- Ag1 Bi1 S1 [Pnma]: r2SCAN+rVV10 density 6.99 g/cm³, E_hull (compound itself excluded from the hull) 175 meV atom⁻¹, cohesive energy Ec 3.01 eV per atom
- Ce2 Mn1 O4 [Fd-3m]: r2SCAN+U density 5.68 g/cm³
- Al1 Mg2 Nb1 O6 [R3]: LDA density 4.45 g/cm³
- N1 Sc1 Zr1 [Imma]: r2SCAN density 5.13 g/cm³, E_hull (compound itself excluded from the hull) 84 meV atom⁻¹, cohesive energy Ec 6.21 eV per atom, N(EF) 0.48 per eV per atom